First-principles data

DFT (r2SCAN) predicts that Ac2Ir5B4 (Fmmm) has a bare plasma frequency ωpl of 2.79 eV, an rms electron group velocity at EF of 4.49 ×10⁵ m/s, a figure of merit ρ0λ of 30.4 ×10⁻¹⁶ Ω m², a lowest Drude plasma frequency of 1.62 eV, an ωp,max of 4.07 eV and a resistivity scaling figure of merit ρλ for the best axis of 15.4 ×10⁻¹⁶ Ω m².

DFT (r2SCAN) predicts that HfWCr (Imma) has a bare plasma frequency ωpl of 3.88 eV, an rms electron group velocity at EF of 4.90 ×10⁵ m/s, a figure of merit ρ0λ of 17.2 ×10⁻¹⁶ Ω m², a lowest Drude plasma frequency of 3.68 eV, an ωp,max of 4.02 eV and a resistivity scaling figure of merit ρλ for the best axis of 15.7 ×10⁻¹⁶ Ω m².

r2SCAN+U gives SrNi2Fe2O7 (I4/mmm) a bare plasma frequency ωpl of 2.34 eV, an rms electron group velocity at EF of 3.49 ×10⁵ m/s, a figure of merit ρ0λ of 31.6 ×10⁻¹⁶ Ω m², a lowest Drude plasma frequency of 0.61 eV, an ωp,max of 2.83 eV and a resistivity scaling figure of merit ρλ for the best axis of 21.5 ×10⁻¹⁶ Ω m².

DFT (r2SCAN) predicts that CaRh2Ga3 (P6/mmm) has a bare plasma frequency ωpl of 3.72 eV, an rms electron group velocity at EF of 3.73 ×10⁵ m/s, a figure of merit ρ0λ of 16.0 ×10⁻¹⁶ Ω m², a lowest Drude plasma frequency of 2.32 eV, an ωp,max of 5.54 eV and a resistivity scaling figure of merit ρλ for the best axis of 8.77 ×10⁻¹⁶ Ω m².

DFT (r2SCAN) gives Ca6AgZn5 (Cmmm) a bare plasma frequency ωpl of 5.08 eV, an rms electron group velocity at EF of 6.24 ×10⁵ m/s, a figure of merit ρ0λ of 12.9 ×10⁻¹⁶ Ω m², a lowest Drude plasma frequency of 4.69 eV, an ωp,max of 5.62 eV and a resistivity scaling figure of merit ρλ for the best axis of 11.0 ×10⁻¹⁶ Ω m².

DFT (r2SCAN) predicts that ZrNi15Si4 (P4/mmm) has a bare plasma frequency ωpl of 1.83 eV, an rms electron group velocity at EF of 1.62 ×10⁵ m/s, a figure of merit ρ0λ of 28.0 ×10⁻¹⁶ Ω m², a lowest Drude plasma frequency of 1.22 eV, an ωp,max of 2.06 eV and a resistivity scaling figure of merit ρλ for the best axis of 23.0 ×10⁻¹⁶ Ω m².

DFT (r2SCAN) predicts that Fe3Ni3Si2 (Pmmm) has a bare plasma frequency ωpl of 2.24 eV, an rms electron group velocity at EF of 1.96 ×10⁵ m/s, a figure of merit ρ0λ of 22.6 ×10⁻¹⁶ Ω m², a lowest Drude plasma frequency of 1.65 eV, an ωp,max of 2.66 eV and a resistivity scaling figure of merit ρλ for the best axis of 16.7 ×10⁻¹⁶ Ω m².

DFT (r2SCAN) predicts that GdPb3 (Pm-3m) has a bare plasma frequency ωpl of 6.00 eV, an rms electron group velocity at EF of 7.80 ×10⁵ m/s and a figure of merit ρ0λ of 11.8 ×10⁻¹⁶ Ω m².

DFT (r2SCAN) predicts that TaPt4Be3 (P4/mmm) has a bare plasma frequency ωpl of 5.52 eV, an rms electron group velocity at EF of 7.09 ×10⁵ m/s, a figure of merit ρ0λ of 13.3 ×10⁻¹⁶ Ω m², a lowest Drude plasma frequency of 4.99 eV, an ωp,max of 5.77 eV and a resistivity scaling figure of merit ρλ for the best axis of 11.6 ×10⁻¹⁶ Ω m².

r2SCAN+rVV10 gives Y3MgIn4Te8 (R-3m) a bare plasma frequency ωpl of 1.78 eV, an rms electron group velocity at EF of 4.48 ×10⁵ m/s, a figure of merit ρ0λ of 74.3 ×10⁻¹⁶ Ω m², a lowest Drude plasma frequency of 1.72 eV, an ωp,max of 1.88 eV and a resistivity scaling figure of merit ρλ for the best axis of 69.9 ×10⁻¹⁶ Ω m².

DFT (r2SCAN) gives MoCoRu2 (P4/mmm) a bare plasma frequency ωpl of 5.37 eV, an rms electron group velocity at EF of 4.50 ×10⁵ m/s, a figure of merit ρ0λ of 8.26 ×10⁻¹⁶ Ω m², a lowest Drude plasma frequency of 5.13 eV, an ωp,max of 5.84 eV and a resistivity scaling figure of merit ρλ for the best axis of 7.09 ×10⁻¹⁶ Ω m².

DFT (r2SCAN) gives CaGaAl (C2/m) a bare plasma frequency ωpl of 3.28 eV, an rms electron group velocity at EF of 5.75 ×10⁵ m/s, a figure of merit ρ0λ of 27.6 ×10⁻¹⁶ Ω m², a lowest Drude plasma frequency of 2.64 eV, an ωp,max of 3.66 eV and a resistivity scaling figure of merit ρλ for the best axis of 22.2 ×10⁻¹⁶ Ω m².